{"compound": "hexagonal Zr2VMn3", "space_group": "P63/mmc", "method": "DFT-r2SCAN", "DOS at E_F [per eV per atom]": 0.70}